DFT results

Task: estimate the r2SCAN result for tetragonal ordered Hg0.5Zn0.5SiAs2 (space group I-4).
Answer: density 5.68 g/cm³, energy above competing phases 28 meV/atom and cohesive energy 3.00 eV/atom

Q: What does r2SCAN give for orthorhombic AuSnY2 (space group Amm2)?
A: The density is 7.87 g/cm³, the energy above competing phases is 17 meV/atom, the cohesive energy is 4.64 eV/atom and the states at Fermi level is 0.35 per eV per atom.

Q: What does r2SCAN give for hexagonal Hf4Mn5Mo3 (space group P-6m2)?
A: The density is 10.54 g/cm³, the energy above competing phases is 16 meV/atom, the cohesive energy is 5.04 eV/atom and the states at Fermi level is 0.75 per eV per atom.

Task: estimate the r2SCAN result for monoclinic HfN6Ta3 (space group P2_1/m).
Answer: density 12.29 g/cm³, cohesive energy 7.27 eV/atom and states at Fermi level 0.20 per eV per atom

Q: What does r2SCAN give for rhombohedral InMg2O6Ta (space group R3)?
A: The density is 6.50 g/cm³ and the cohesive energy is 5.82 eV/atom.

Q: What does r2SCAN+rVV10 give for melt-quenched amorphous Ca0.5Si0.5Ox (remark: a learned potential made the glass)?
A: The density is 2.817 g/cm³, the Young's modulus is 72.134 GPa, the mean coordination of the cations is 5.062, the mean bond length is 2.085 Å and the formation energy is -3.217 eV/atom.

Task: estimate the r2SCAN+U result for monoclinic BaF7W (space group P2_1/m).
Answer: density 5.81 g/cm³

Q: What does r2SCAN give for monoclinic Mn8Ti5 (space group Cm)?
A: The density is 5.97 g/cm³, the energy above competing phases is 30 meV/atom, the cohesive energy is 3.87 eV/atom and the states at Fermi level is 0.63 per eV per atom.

Task: estimate the r2SCAN+rVV10 result for tetragonal Br2Gd3KO4 (space group P4/mmm).
Answer: density 6.10 g/cm³, energy above competing phases 87 meV/atom and cohesive energy 5.97 eV/atom

Q: What does PBEsol give for cubic H8NpY3 (space group Pm-3m) (remark: not the ground state)?
A: The density is 6.185 g/cm³, the mean distance to the nearest neighbour is 2.233 Å, the lattice constant a is 5.160 Å, the mean distance from Np to its 8 nearest neighbours is 2.240 Å and the mean distance from Y to its 8 nearest neighbours is 2.233 Å.

Q: What does r2SCAN give for monoclinic Hf2MgN3 (space group C2/m)?
A: The density is 10.42 g/cm³, the cohesive energy is 6.55 eV/atom and the states at Fermi level is 0.206 per eV per atom.

Task: estimate the PBEsol result for trigonal N4Sc5Zr5 (space group P-3m1).
Answer: density 5.42 g/cm³, energy above competing phases 32 meV/atom and states at Fermi level 0.51 per eV per atom

Task: estimate the r2SCAN result for Hf2ZrCoIr2Al3 (space group Amm2).
Answer: density 10.9 g/cm³

Q: What does r2SCAN give for HfMnGe (space group Pnma)?
A: The density is 10.27 g/cm³, the energy above competing phases is 9 meV/atom, the cohesive energy is 5.11 eV/atom and the states at Fermi level is 0.26 per eV per atom.

Task: estimate the r2SCAN result for Ga3Al2AsSb4 (space group R3m).
Answer: density 4.909 g/cm³, mean distance to the nearest neighbour 2.599 Å, lattice constant a 4.290 Å, lattice constant c 52.54 Å and mean distance from the As site to its 4 nearest neighbours 2.550 Å

Q: What does r2SCAN give for rhombohedral I2Sc2Si (space group R-3m)?
A: The density is 4.23 g/cm³, the energy above competing phases is 20 meV/atom and the cohesive energy is 4.20 eV/atom.

Q: What does r2SCAN give for monoclinic InNb2Sn (space group C2/m)?
A: The density is 8.50 g/cm³, the energy above competing phases is 37 meV/atom, the cohesive energy is 4.77 eV/atom and the states at Fermi level is 0.48 per eV per atom.

Task: estimate the r2SCAN result for TiVO3 (space group R-3).
Answer: density 4.74 g/cm³, energy above competing phases -29 meV/atom and cohesive energy 6.56 eV/atom

Q: What does r2SCAN give for monoclinic K4Na2O15Si6 (space group C2/c)?
A: The density is 2.50 g/cm³, the energy above competing phases is 4 meV/atom and the cohesive energy is 5.56 eV/atom.

Q: What does r2SCAN+rVV10 give for amorphous Ta90Pb10 oxide (remark: a learned potential made the glass)?
A: The density is 7.523 g/cm³, the Young's modulus is 77.157 GPa, the mean coordination of the cations is 5.614, the mean bond length is 2.021 Å and the formation energy is -2.918 eV/atom.

Q: What does r2SCAN give for monoclinic ordered In0.75Al0.25Sb0.25P0.75 (space group Pm)?
A: The density is 4.611 g/cm³, the mean distance to the nearest neighbour is 2.514 Å, the lattice constant a is 6.894 Å, the lattice constant b is 4.193 Å, the lattice constant c is 7.303 Å and the β of the conventional cell is 90.01 °.

Q: What does r2SCAN+U give for Ca2CuIrO6 (space group C2/m)?
A: The density is 6.07 g/cm³ and the formation energy with spin-orbit coupling is -1.892 eV/atom.

Q: What does r2SCAN+rVV10 give for rhombohedral AsIPb2 (space group R-3m)?
A: The density is 7.85 g/cm³, the energy above competing phases is -23 meV/atom, the cohesive energy is 3.05 eV/atom and the states at Fermi level is 0.03 per eV per atom.

Q: What does r2SCAN give for amorphous Ni85N15 (remark: a learned potential made the glass)?
A: The density is 8.273 g/cm³ and the formation energy is 0.161 eV/atom.

Q: What does r2SCAN give for triclinic Mg3S2Se2Te2Zn3 (space group P1)?
A: The density is 4.086 g/cm³, the mean distance to the nearest neighbour is 2.455 Å, the lattice constant a is 7.164 Å, the lattice constant b is 7.165 Å, the lattice constant c is 7.199 Å and the mean distance from Zn to its 4 nearest neighbours is 2.497 Å.

Task: estimate the r2SCAN result for KCa2Y2Os6Si6 (space group I4/mmm).
Answer: density 7.48 g/cm³, cohesive energy 5.91 eV/atom and states at Fermi level 0.478 per eV per atom

Q: What does r2SCAN give for tetragonal CrIrNi2 (space group P4/nmm)?
A: The density is 12.57 g/cm³, the energy above competing phases is 61 meV/atom, the cohesive energy is 5.04 eV/atom and the states at Fermi level is 0.94 per eV per atom.

Task: estimate the r2SCAN result for tetragonal AsSeSi2Zr2 (space group P4/nmm).
Answer: density 5.91 g/cm³, energy above competing phases 26 meV/atom, cohesive energy 5.37 eV/atom and states at Fermi level 0.22 per eV per atom

Task: estimate the r2SCAN result for orthorhombic Ca3MnN4 (space group Pmn2_1) (remark: elastically unstable).
Answer: density 3.11 g/cm³

Task: estimate the r2SCAN result for monoclinic Ag8Pd3 (space group C2/m).
Answer: density 10.79 g/cm³, energy above competing phases 0 meV/atom, cohesive energy 3.27 eV/atom and states at Fermi level 0.24 per eV per atom

Q: What does r2SCAN+rVV10 give for monoclinic ClS3Sn2Y (space group Cm)?
A: The density is 4.07 g/cm³ and the cohesive energy is 4.34 eV/atom.

Q: What does r2SCAN+U give for orthorhombic F4FeV (space group Cmmm)?
A: The density is 4.10 g/cm³ and the energy above competing phases is 4 meV/atom.